Simulation summary

| Compound | Symmetry | Theory | Result |
|---|---|---|---|
| CaLaNi4Pt6 | P6/mmm | r2SCAN | conventional cell volume 199.3 Å³; number of formula units Z 1 |
| CsLi2I3 | Cmcm | r2SCAN+rVV10 | cell volume (Z = 4) 852.5 Å³ |